DFT results

1. BaCa₄Au₅ (P4/mmm): r2SCAN distance to the convex hull 48 meV atom⁻¹, atomisation energy per atom 3.54 eV per atom, density of states at the Fermi energy 0.63 per eV per atom, band-structure Sommerfeld coefficient γ_band 14.8 mJ/(mol K²), crystallographic density Dx 8.55 g/cm3, formation enthalpy with spin-orbit coupling -0.795 eV per atom
2. CuPd2O4 (Fd-3m): r2SCAN distance to the convex hull 121 meV atom⁻¹, atomisation energy per atom 3.84 eV per atom, density of states at the Fermi energy 0.42 per eV per atom, band-structure Sommerfeld coefficient γ_band 6.93 mJ/(mol K²), crystallographic density Dx 7.09 g/cm3
3. Y₃CuS₂ (Immm): r2SCAN distance to the convex hull 62 meV atom⁻¹, atomisation energy per atom 5.25 eV per atom, density of states at the Fermi energy 0.70 per eV per atom, band-structure Sommerfeld coefficient γ_band 9.90 mJ/(mol K²), crystallographic density Dx 4.99 g/cm3
4. Co₂PdSe₄ (Fd3̄m): r2SCAN distance to the convex hull 8 meV atom⁻¹, atomisation energy per atom 3.73 eV per atom, density of states at the Fermi energy 0.45 per eV per atom, band-structure Sommerfeld coefficient γ_band 7.49 mJ/(mol K²), crystallographic density Dx 7.05 g/cm3